Compound  Symmetry  Functional  Result
TiVGe  P4/nmm  DFT (r2SCAN)  density 6.35 g/cm³; cohesive energy 5.04 eV/atom; states at Fermi level 0.56 per eV per atom
Y-Zn compound Y3Zn11  #71  r2SCAN+rVV10, from the Fermi surface  mean plasma frequency 4.17 eV